Calculations on the (110) facet of HfGeO4 in I41/amd, tetragonal (11.8 Å thick film) with HSE06 hybrid DFT yield a computed band gap of 5.34 eV.
Calculations on BiCuMo2O8 in P1, triclinic with r2SCAN meta-GGA yield an energy above hull of 14 meV/atom, a cohesive energy of 5.10 eV/atom, a density of 6.25 g/cm³ and a formation energy with spin-orbit coupling of -1.705 eV/atom.
Calculations on the (100) facet of FeCo2Pt in I-4m2, tetragonal (7.2 Å thick film) with r2SCAN meta-GGA yield a density of states within about 0.2 eV of the Fermi level of 0.574 states/eV per atom, a spin polarisation near the Fermi level of -58.38 % and a largest spin moment on one atom of 3.304 μB.
Calculations on Fm-3m Mg2Si(111) on F-43m ZnSe(110) with r2SCAN+rVV10 with HSE06 band edges yield a valence offset (film less substrate) of 1.01 eV and a conduction offset (film less substrate) of -0.79 eV.